DFT results

Task: estimate the PBEsol+DMFT result for rhombohedral MgCr₃VSe₈ (#160) (on the lattice of MgCr3VS8).
Answer: largest lasting moment of a d shell in the paramagnet 3.009 μB and largest instantaneous moment of a d shell 3.265 μB